Simulation summary

HSEsol run on W₃VS₂Se₄Te₂ (P3m1, no. 156) finished: total magnetic moment per atom = 0.09 μB/atom
r2SCAN run on Ba₂NiO₄ (I4/mmm, no. 139) finished: total magnetic moment per atom = 0.11 μB/atom
HSE06 run on Fe₂CoNi₄W (P4/mmm, no. 123), (1+1) SL finished: total magnetic moment per atom = 1.40 μB/atom
BLYP run on Fe₂Co₃Ni (P4mm, no. 99) finished: total magnetic moment per atom = 1.73 μB/atom